Q: What does r2SCAN give for C-site S complexed with C-site N (S$_{C}$–N$_{C}$) in 4H-SiC?
A: The binding energy (positive if they attract) (N_C(+1) + S_C(+2) → N_C–S_C(+3)) is -0.90 eV, the binding energy (positive if they attract) (N_C(+1) + S_C(+1) → N_C–S_C(+2)) is -0.33 eV and the binding energy (positive if they attract) (N_C(+1) + S_C(0) → N_C–S_C(+1)) is 0.33 eV.

Q: What does HSE06 give for F on O's site next to interstitial H in monoclinic HfO2 (P21/c)?
A: The binding energy (positive if they attract) (F_O(+1) + H_i(+1) → F_O–H_i(+2)) is -0.14 eV, the binding energy (positive if they attract) (F_O(+1) + H_i(-1) → F_O–H_i(0)) is 0.43 eV and the binding energy (positive if they attract) (F_O(-1) + H_i(-1) → F_O–H_i(-2)) is 0.56 eV.

Task: estimate the r2SCAN result for Ga-site Sc complexed with Ga-site Cd (Sc$_{Ga}$–Cd$_{Ga}$) in GaN.
Answer: binding energy (positive if they attract) (Cd_Ga(0) + Sc_Ga(0) → Cd_Ga–Sc_Ga(0)) 0.02 eV and binding energy (positive if they attract) (Cd_Ga(-1) + Sc_Ga(0) → Cd_Ga–Sc_Ga(-1)) 0.06 eV